Simulation summary

r2SCAN with HSE06 band edges gives Ce on Li's site in Cs3LiTi7O16 (P1) (remark: further charges may be stable) a zero-phonon line (ZPL) for hole capture at q = +2 of 3.00 eV, a dFC (hole capture, initial charge state +2) of 0.75 eV, a mean phonon energy ħω for hole capture at q = +2 of 76 meV, a lower bound on the Huang–Rhys factor S for hole capture in charge state +2 of 9.9 and a peak photon energy emitted if hole capture by the +2 charge state is radiative of 2.25 eV. DFT-PBEsol predicts that Hf2RuCu (Fm-3m) (remark: without LO-TO splitting) has a highest Γ-point phonon frequency of 162 cm^-1. DFT-HSE06 gives Pb3ZnS2Se2 (R3m) a frequency of the lowest Γ-point optical mode (negative values denote imaginary frequencies) of -30.36 cm^-1. r2SCAN+rVV10 gives zinc-blende GeC (F-43m) a mass density of 5.93 g/cm3, a decomposition energy (negative if stable) of 336 meV per atom and a cohesive energy of the solid of 5.55 eV/atom.